Formula & Space group & Theory & Remark & Result \\
\hline
In2P2Se3S5 & P21 & HSE06+D3 & - & magnetic moment 0.00 μB/formula unit \\
NaAlTe2 & I4/mcm & B3LYP & - & total spin moment 0.00 μB per formula unit \\
scacchite (MnCl2) & R-3m & PBEsol & in its own antiferromagnetic order & magnetic moment 0.00 μB/formula unit \\
Ca5UN5 & C2/m & r2SCAN+rVV10 & the magnetic order is undecided & net magnetic moment 1.00 μB/formula unit \\
K2HgPb & Cmcm & r²SCAN & - & total magnetic moment 0.00 μB/formula unit \\
ThTcH4 & P-6m2 & r²SCAN & the magnetic order is undecided & total magnetic moment per formula unit 0.42 μB \\
Cu3Mo2Cl9 & Cm & r²SCAN & - & total magnetic moment per formula unit 6.00 μB \\
Y2ScTiGe2 & Cm & r²SCAN & - & magnetic moment 2.5 μB/formula unit \\
AcCrO3 & Pm-3m & r2SCAN+U & - & magnetic moment 0.00 μB per formula unit \\
LaTi2Al20 & Fd-3m & LDA & - & magnetic moment 0.00 μB per formula unit \\
VAuGa & P-62m & BEEF-vdW & not the ground state & net magnetic moment 2.44 μB per formula unit \\
Y3AgN & Cmcm & r²SCAN & the magnetic order is undecided & magnetic moment per formula unit 1.34 μB \\
Mg3FeInN4 & P3m1 & r²SCAN & - & net magnetic moment 0.00 μB per formula unit \\
DyYbMg4Cd2 & P-4m2 & r²SCAN & 4f moments left out & total magnetic moment 0.00 μB per formula unit \\
CeNi2As2 & I4/mmm & r²SCAN & - & magnetic moment 0.00 μB per formula unit \\
Li2NbF6 & P-31m & r²SCAN & the magnetic order is undecided & magnetic moment 1.00 μB per formula unit \\
Sr7NiRh8Te8O48 & P1 & r²SCAN & the magnetic order is undecided & total magnetization 10.00 μB per formula unit \\
Ti2PdCu2Zn2 & R-3m & r²SCAN & other calculations of this phase find no net moment & total spin moment 1.14 μB/formula unit \\
ZnNiRuO4 & Imm2 & r2SCAN+U & - & net moment 0.00 μB/formula unit \\
SnGe4Si3 & I-42m & HSE06 & - & total magnetic moment 0.00 μB/formula unit \\
Li2ZrO3 & Cmmm & r²SCAN & - & M_tot per f.u. 0.00 μ_B \\
CaZnO2 & Pnma & r2SCAN+rVV10 & - & magnetic moment per formula unit 0.00 μB \\
Mn2TeO6 & P-31c & r²SCAN & - & magnetic moment 0.00 μB/formula unit \\
La3Mg & Fm-3m & PBE & - & total magnetic moment 0.00 μB/formula unit \\